formula & space group & system & method & result \\
\hline
LuAlO3 & Pnma & at 300 K & r2SCAN & frequency below which heat is carried (50%) 72 cm-1; frequency below which heat is carried (90%) 297 cm-1 \\
La3CoBi & Pm-3m & - & r²SCAN+rVV10 & unscreened plasma energy of free electrons 2.68 eV; lowest plasmon 9.72 eV; sunlight absorbed by an opaque piece 47 %; daylight through a 10 nm film 30 %; mean interband ε2 from 800 to 2500 nm 34 \\